Computed values

We ran DFT-r2SCAN on a (100)-oriented surface of L10 NiPt in P4/mmm (top layer a half-occupied layer of Ni, then Pt) and found that its outward displacement of the outermost Ni atoms relative to the slab centre is -0.28 Å. We ran DFT-r2SCAN on Y2SSe2 in C2/m (remark: without LO-TO splitting) and found that its highest optical phonon frequency at Γ is 266 cm-1. We ran DFT-r2SCAN on Mg2AsN3 in Cmc21 (remark: without LO-TO splitting) and found that its highest optical phonon frequency at Γ is 838 cm-1. We ran DFT-r2SCAN on the (101) surface of Mo2C in Pnnm (ending in Mo over C) and found that its outward displacement of the outermost Mo atoms relative to the slab centre is -0.33 Å. We ran r2SCAN+rVV10 on an IrO2(100) [P42/mnm]/HfO2(111) [Fm-3m] junction and found that its shortest nearest-neighbour distance across the interface is 1.96 Å and its interface dipole potential is 0.61 eV. We ran r2SCANh on Y2HgO4 in Fd-3m and found that its computed minimum direct energy gap is 2.59 eV, its computed band gap with SOC is 2.54 eV, its ρ_calc is 6.68 g/cm3 and its energy above the lowest-energy combination of other phases is 122 meV atom⁻¹. When Ta2MoSi in Ama2 is calculated with r2SCAN+SOC, the computed Eg is 0.00 eV. When Ni4(PO4)3 in I-42d is calculated with r2SCAN+U (remark: the magnetic order is undecided), the net magnetic moment μ is 0.37 μB per atom. When W2MoS5Te in P3m1 is calculated with DFT (LDA) (remark: doubtful: it includes the strain energy of another functional's geometry), the formation energy from the elements is -0.84 eV/atom. We ran DFT-PBEsol on a neutral Sr vacancy in SrMoF6 in Fm-3m (32-atom cell) (remark: doubtful: the average over energy may be far from the value at the Fermi level itself, and can even change the other way) and found that its electronic density of states near the Fermi level (within about 0.4 eV) is 0.444 states/eV per atom. When CoAuTe4 in C2/m is calculated with r2SCAN+rVV10, the small-sphere absorption in water over the 400–700 nm range is 15 μm²/μm³ and the small-sphere absorption in water over the 700–1350 nm range is 3.3 μm²/μm³. When Zr2ZnIn5 in Pbam is calculated with DFT-r2SCAN, the atomic volume is 21.2 Å3/atom.